First-principles data

We ran GGA-PBEsol on Ti2NbB6 [R-3m, No. 166] and found that its polycrystalline longitudinal sound velocity is 10.67 km/s, its isotropic aggregate V_S is 6.845 km/s and its elastic-constant Debye temperature T_D is 1091 K.
We ran PBEsol on HSE06 bands+SOC on rocksalt strontium sulfide and found that its directionally averaged electron mobility at 300 K is 55.88 cm²/Vs, its 300 K electron mobility averaged within the strain plane is 55.88 cm²/Vs and its electron mobility μ_⊥ (perpendicular to the strained plane, T = 300 K) is 55.88 cm²/Vs.
When PtAsP [P2_13, No. 198] is calculated with GW (G₀W₀@r²SCAN), the calculated band gap is 1.1 eV.
We ran PET-OMat-S (machine-learned potential) on Ca2ZnP2 [I4/mmm, No. 139] and found that its C44 is 4.26 GPa and its VRH Poisson's ratio is 0.331.
When L21 ScNi2Ga is calculated with DFT-LDA, the DOS near E_F (about ±0.2 eV) is 0.575 states/eV per atom, the ⟨v_F⟩ is 4.845 10⁵ m/s, the Voigt–Reuss–Hill shear modulus is 57.35 GPa, the Hill Young's modulus E_H is 154.0 GPa, the C11 is 210.8 GPa and the C12 is 139.7 GPa.
We ran GGA-PBE on a (11-20)-oriented ordered In0.2Ga0.8Sb surface [R3m, No. 160] (t_film = 8.8 Å) and found that its calculated E_g (direct) is 0.960 eV.
We ran r2SCAN meta-GGA on δ-molybdenum monocarbide and found that its mass density is 8.65 g cm⁻³, its ΔE vs. competing phases is 319 meV/atom, its atomization energy per atom is 6.46 eV atom⁻¹ and its electronic density of states at the Fermi level N(E_F) is 0.58 per eV per atom. In the lab, MoC (Fm-3m) shows a density of 9.15 g/cm³ (fcc).
When MgCuBi [F-43m, No. 216] (at the lattice parameters of MgCuSn) is calculated with r2SCAN meta-GGA, the DOS near E_F (about ±0.2 eV) is 0.130 states/eV per atom.
We ran r2SCAN meta-GGA on LiAuBi [F-43m, No. 216] and found that its lowest of the three principal plasma energies is 5.77 eV, its solar absorption efficiency of a flat surface is 42 %, its plasmonic quality factor −ε_1/ε_2 at 633 nm is 0.00, its reflectance (633 nm) is 44 % and its light transmittance τ_v of a layer of thickness 10 nm under daylight illumination is 44 %.
When rocksalt potassium chloride [Fm-3m, No. 225] is calculated with GGA-PBE, the low-frequency dielectric constant is 6. In the lab, it shows a static permittivity of 4.68 (face-centered cubic, at 1 MHz).
When Nb6NiPd [Pm-3] is calculated with r²SCAN+rVV10, the volume-normalized absorption cross-section of a small spherical particle in water, averaged over λ = 700–1350 nm is 2.7 μm² per μm³ and the volume-normalized absorption cross-section of a small spherical particle in water, averaged over λ = 400–700 nm is 9.5 μm² per μm³.
We ran r²SCAN+rVV10 on Rb2CdCl2F2 [I4/mmm, No. 139] and found that its lowest zone-center optical phonon frequency is 57 cm⁻¹ and its highest Γ-point phonon frequency including LO–TO splitting is 375 cm⁻¹.